[HSE06 hybrid DFT] IrCu2 (space group P-3m1): theoretical VBM–CBM gap = 0.0 eV
[r2SCAN+rVV10 with HSE06 band edges] β-lead monoxide (space group Pbcm), Sr substituting for Pb (Sr_Pb), in the growth that favours it most: midgap formation energy = 0.48 eV
[r2SCAN meta-GGA] Hf2La2O5Se2 (space group I4/mmm), at 600 K: median group speed of heat-carrying modes in the direction of poorest heat conduction = 1.9 km/s, median τ of heat-carrying phonons along the direction of lowest κ = 20 ps
[r2SCAN meta-GGA] CuIn5S8 (space group F-43m): volume per atom = 22 Å³ per atom
[r2SCAN+rVV10 with HSE06 band edges] Rb2ScTbTe4 (space group P2/m), vacant Rb site (Va_Rb), site 1a at 0 0 0, in the growth that favours it most (remark: further charges may be stable): defect formation energy at the valence band maximum (q = 0) = 0.72 eV, defect formation energy at the valence band maximum (q = -1) = 0.81 eV
[r2SCAN meta-GGA] Ge2BiNbO6 (space group R3): effective mass of electrons = 1.88 m_e
[r2SCAN meta-GGA] PtAg7 (space group Fm-3m): density of states at the Fermi level with spin-orbit coupling = 0.21 per eV per atom
[r2SCAN + spin-orbit coupling] O4SbTa (space group Pnna), valence-band holes: S (900 K, doping 1e+18 cm⁻³) = 798 μV/K, S (900 K, doping 1e+19 cm⁻³) = 600 μV/K, S (900 K, doping 1e+20 cm⁻³) = 401 μV/K, S (900 K, doping 1e+21 cm⁻³) = 203 μV/K
[r2SCAN+U+rVV10] Cl5CoTl3 (space group I4/mcm): zz component of the Co electric-field-gradient tensor in its principal axis system = -1.39 ×10²¹ V/m², EFG asymmetry parameter η at the Co site = 0.00, absolute value of eQV_zz/h at the cobalt nucleus = 14.1 MHz, highest pure quadrupole resonance frequency of cobalt = 3.02 MHz
[r2SCAN meta-GGA] Cl9Cu2PdRb3 (space group P-3m1): Cu–Cl nearest-neighbor distance = 2.42 Å, Pd–Cl nearest-neighbor distance = 2.45 Å, Rb–Cl nearest-neighbor distance = 3.42 Å
[r2SCAN meta-GGA] Ba4Ru3PoO12 (space group C2/m): distance to the convex hull = 13 meV/atom, atomization energy per atom = 5.17 eV/atom, density = 7.09 g/cc, formation energy E_f calculated with spin–orbit coupling (SOC) = -1.974 eV/atom
[r2SCAN meta-GGA] Al5NbRu6 (space group Immm): bare conduction-electron plasma energy E_p = 4.16 eV, smallest principal Drude plasma energy ħω_p = 3.46 eV, first (lowest) plasmon energy = 22.81 eV, solar absorptivity of the opaque material = 46 %, luminous transmittance of a 10 nm thick film = 37 %, width of the energy range where the principal components of Re ε differ in sign = 0.00 eV